Calculated properties

compound & space group & case & theory & remark & result \\
\hline
rocksalt scandium phosphide & - & Te$_{P}$, site fraction 1/27 & r2SCAN+SOC & doubtful: it includes the strain energy of another functional's geometry & substitution energy 0.53 eV \\
Ti$_2$W$_5$ & R$\bar{3}$m & - & DFT-PBEsol & - & lowest zone-centre optic mode frequency (negative when imaginary) 124.3 cm⁻¹; phonon-limited in-plane resistivity ρ$_{ab}$ at 300 K 11.02 micro-ohm cm; c-axis electron-phonon resistivity at 300 K 11.97 micro-ohm cm; electron-phonon coupling strength λ 0.350; electron MFP at 300 K 7.789 nm \\
RbAcSnS$_3$ & P2$_1$/m & - & r2SCAN+rVV10 & - & main component V$_{zz}$ of the EFG tensor at Sn -13.9 ×10²¹ V/m²; asymmetry parameter of the electric field gradient at Sn 0.07 \\
Te$_2$SO$_4$F$_6$ & P2$_1$2$_1$2$_1$ & - & DFT-r2SCAN & signs depend on the cell's orientation & piezo constant e14 -0.19 C/m2; piezo constant e25 -0.09 C/m2; piezo constant e36 -0.13 C/m2 \\
TiWSe$_2$Te$_2$ & P3m1 & cell parameters taken from NbWSe$_2$Te$_2$ & r2SCAN+rVV10 & - & lowest zone-centre optic mode frequency (negative when imaginary) 21.10 cm⁻¹ \\
Rb$_2$NaInH$_6$ & Fm$\bar{3}$m & - & r2SCAN with spin–orbit coupling & - & magnitude of the valence-band spin splitting 0.00 meV; valence-band spin-splitting coefficient α 0.00 eV Å; spin splitting of the conduction band 0.00 meV; linear spin-splitting coefficient of the conduction band 0.00 eV Å \\
Ca$_2$MnO$_3$(PO$_4$) & Cm & - & r2SCAN+U & - & closest P–O contact distance 1.53 Å; closest Mn–O contact distance 1.65 Å; closest Ca–O contact distance 2.29 Å \\
Ti$_2$NbAl$_5$ & I4/mmm & - & DFT-r2SCAN & - & main component V$_{zz}$ of the EFG tensor at Ti 2.84 ×10²¹ V/m²; asymmetry parameter of the electric field gradient at Ti 0.00; unsigned quadrupole coupling constant (QCC) of Ti 17.0 MHz; highest NQR transition frequency for Ti 3.64 MHz; main component V$_{zz}$ of the EFG tensor at Nb -3.01 ×10²¹ V/m²; asymmetry parameter of the electric field gradient at Nb 0.00 \\